ScMo3B4 in Amm2 was studied in r2SCAN, where its reflectance (450 nm) equals 49 %, its reflectance (550 nm) equals 52 %, its reflectance (633 nm) equals 59 % and its reflectance (650 nm) equals 59 %.
ZrTaCo2Ir2Zn2 in P-4m2 was studied in r2SCAN, where its reflectance (450 nm) equals 46 %, its reflectance (550 nm) equals 49 %, its reflectance (633 nm) equals 48 % and its reflectance (650 nm) equals 48 %.
Within r2SCAN, Y$_3$Rh$_2$Sn$_3$ intermetallic in #189 is found to have a reflectance (450 nm) of 46 %, a reflectance (550 nm) of 53 %, a reflectance (633 nm) of 56 % and a reflectance (650 nm) of 56 %.
Zr$_2$IrPt$_3$Si$_4$ (zirconium iridium platinum silicide) in #115 was studied in r2SCAN, where its reflectance (450 nm) equals 53 %, its reflectance (550 nm) equals 52 %, its reflectance (633 nm) equals 51 % and its reflectance (650 nm) equals 51 %.
TaPd$_4$Cu intermetallic in #12 was studied in r2SCAN, where its reflectance (450 nm) equals 53 %, its reflectance (550 nm) equals 56 %, its reflectance (633 nm) equals 58 % and its reflectance (650 nm) equals 58 %.
Within r2SCAN, La4CoIn in C2/m is found to have a reflectance (450 nm) of 56 %, a reflectance (550 nm) of 58 %, a reflectance (633 nm) of 59 % and a reflectance (650 nm) of 59 %.
Within r2SCAN, MnNiCuZn intermetallic in #216 is found to have a reflectance (450 nm) of 49 %, a reflectance (550 nm) of 51 %, a reflectance (633 nm) of 56 % and a reflectance (650 nm) of 59 %.
Within r2SCAN+rVV10, AgTa2Te4 in Pm is found to have a reflectance (450 nm) of 38 %, a reflectance (550 nm) of 34 %, a reflectance (633 nm) of 38 % and a reflectance (650 nm) of 38 %.
La$_2$Ga$_6$Sn intermetallic in #164 was studied in r2SCAN, where its reflectance (450 nm) equals 61 %, its reflectance (550 nm) equals 66 %, its reflectance (633 nm) equals 68 % and its reflectance (650 nm) equals 68 %.
HfPd$_6$Te (hafnium palladium telluride) in #123 was studied in r2SCAN, where its reflectance (450 nm) equals 52 %, its reflectance (550 nm) equals 51 %, its reflectance (633 nm) equals 49 % and its reflectance (650 nm) equals 48 %.
HfTi5C4 in C2/m was studied in r2SCAN, where its reflectance (450 nm) equals 43 %, its reflectance (550 nm) equals 44 %, its reflectance (633 nm) equals 45 % and its reflectance (650 nm) equals 45 %.
Cu$_4$ZnSi (copper zinc silicide) in #63 was studied in r2SCAN, where its reflectance (450 nm) equals 63 %, its reflectance (550 nm) equals 64 %, its reflectance (633 nm) equals 72 % and its reflectance (650 nm) equals 74 %.